MgZnF4 (Cmmm) was studied in DFT-PBE, where its unit cell volume (12 atoms) equals 143.5 Å³.
SnInAu5Co (Pm) was studied in DFT-PBEsol, where its cell volume equals 138.5 Å³ and its number of formula units Z equals 1.
Within AM05, Cd4SSe2Te (I-42m) is found to have a conventional cell volume of 458.1 Å³, a number of formula units Z of 2 and a volume per atom of 28.63 Å³.
Within DFT (r2SCAN), Fe3Rh12Pt (P4/mmm) is found to have a unit-cell volume of 218.2 Å³ and a number of formula units Z of 1.
Within r2SCAN+rVV10, HgSi2O4Cl2 (P-1) is found to have a unit cell volume of 1329 Å³ and a number of atoms in the cell of 72.
Sn2GaIn (P4/mmm) was studied in DFT (r2SCAN), where its unit cell volume equals 99.16 Å³ and its number of atoms in the cell equals 4.
8H-ZnS (P6_3mc) was studied in hybrid DFT (HSE06), where its volume of the unit cell (16 atoms) equals 319.4 Å³.
Sc4GeAsTe2 (P2/m) was studied in DFT (r2SCAN), where its unit cell volume (8 atoms) equals 185.0 Å³.
Within DFT (r2SCAN), rock-salt TaC (Fm-3m) is found to have a volume of the unit cell of 89.19 Å³ and a number of atoms in the cell of 8.
orthorhombic ZnSiN2 (Pna2_1) was studied in vdW-DF-cx, where its volume of the conventional unit cell equals 165.3 Å³ and its number of atoms in the cell equals 16.
Ruddlesden–Popper SnCs2I2Cl2 (I4/mmm) was studied in r2SCAN+rVV10, where its cell volume V (14 atoms) equals 580.3 Å³ and its volume per atom equals 41.45 Å³.
η6-Cu5Sn4 (C2) was studied in DFT (r2SCAN), where its unit-cell volume (Z = 6) equals 943.4 Å³.
BaMg2Pb2 (P4/nmm) was studied in DFT (r2SCAN), where its conventional cell volume equals 305.6 Å³, its number of formula units Z equals 2 and its volume per atom equals 30.56 Å³.
Within r2SCAN+rVV10, CoNiMgCuSe4 (P2_1/m) is found to have a unit cell volume (80 atoms) of 1518 Å³.
Within r2SCAN+U, TiMnMg14O16 (Pmmm) is found to have a volume of the unit cell (32 atoms) of 305.6 Å³.
Within AM05, polar orthorhombic ZrO2 is found to have a unit cell volume (Z = 4) of 134.9 Å³ and a volume per atom of 11.25 Å³.